{"compound": "orthorhombic TaW3Mo2", "space_group": "Cmm2", "method": "PET-MAD-S 1.6 (machine-learned potential)", "cell volume (12 atoms) [Å³]": 194.3, "volume per atom [Å³]": 16.19}
{"compound": "EuReH9", "space_group": "Cmcm", "method": "r2SCAN", "unit-cell volume [Å³]": 385.4, "number of atoms in the cell": 44}
{"compound": "rhombohedral AuAgSn", "space_group": "R3m", "method": "PET-OMAD-S (machine-learned potential)", "cell volume V (hexagonal axes) [Å³]": 177.7, "number of formula units Z": 3}
{"compound": "orthorhombic CdAs2 (cadmium diarsenide)", "space_group": "Pna2_1", "method": "SevenNet-l3i5 (machine-learned potential)", "unit cell volume (12 atoms) [Å³]": 344.4}
{"compound": "tetragonal BeZnSn2As4", "space_group": "I-4", "method": "r2SCAN", "volume of the conventional unit cell (Z = 2) [Å³]": 379.5, "volume per atom [Å³]": 23.72}
{"compound": "TlCu16Al15Te16S16", "space_group": "P1", "method": "B3LYP", "volume of the unit cell [Å³]": 1544, "number of atoms in the cell": 64}
{"compound": "FeB-type manganese monoboride", "space_group": "Pnma", "method": "r2SCAN+rVV10", "unit cell volume [Å³]": 66.24, "number of formula units Z": 4}
{"compound": "tetragonal ordered Mg0.8Zn0.2Se", "space_group": "I-4m2", "method": "PET-OMat-S (machine-learned potential)", "unit cell volume (20 atoms) [Å³]": 525.8, "volume per atom [Å³]": 26.29}